Computed values

| Compound | Space group | System | Theory | Remark | Result |
|---|---|---|---|---|---|
| amorphous Ta60Zr40 oxide | - | - | r2SCAN+rVV10 | a learned potential made the glass | harmonic heat capacity at 500 K 0.400 kJ/(kg K); harmonic heat capacity at 600 K 0.414 kJ/(kg K) |
| VMn2Ni9 | P4/mmm | - | r2SCAN meta-GGA | - | ρλ along the worst axis 200 ×10⁻¹⁶ Ω m² |
| Ni2Co3Ti | Amm2, #38 | - | r2SCAN meta-GGA | doubtful | net spin moment 0.83 μ_B/atom |
| (1 1 0)-oriented AlZr8 surface | I4/mmm, #139 | - | r2SCAN meta-GGA | - | surface energy γ 1.70 J/m^2 |
| In0.375Ga0.625As0.8125Sb0.1875/Al0.75Ga0.25As0.3125Sb0.6875 heterojunction, pseudomorphic on InP(001) | - | - | HSE06 + spin-orbit coupling | - | conduction band offset E_c(Al0.75Ga0.25As0.3125Sb0.6875) − E_c(In0.375Ga0.625As0.8125Sb0.1875) 0.866 eV; valence band offset E_v(In0.375Ga0.625As0.8125Sb0.1875) − E_v(Al0.75Ga0.25As0.3125Sb0.6875) -0.0789 eV; theoretical band gap of In0.375Ga0.625As0.8125Sb0.1875 0.505 eV; theoretical band gap of Al0.75Ga0.25As0.3125Sb0.6875 1.29 eV |
| RhCoTi4 | P4/mmm, #123 | - | MACE-MPA-0 (machine-learned potential) | - | bulk elastic modulus 178 GPa |
| PdRuZr4 | P4/mmm, #123 | - | r2SCAN meta-GGA | - | signed spin polarisation of the current (majority +, minority −) 0.00 %; lowest Drude plasma frequency in any crystal direction 3.08 eV; largest plasma energy ħω_p along any direction 4.45 eV; ρλ product 12.8 10⁻¹⁶ Ω m²; minimum ρλ over the transport axes 10.6 10⁻¹⁶ Ω m²; ρ_0λ along the worst transport axis 21.7 10⁻¹⁶ Ω m² |
| CuMgRhO4 | Imma | at 600 K | r2SCAN meta-GGA | - | lattice thermal conductivity κ_L in the a direction 8.8 W/mK; b-axis lattice thermal conductivity 11 W/mK; lattice thermal conductivity along the c axis 8.2 W/mK |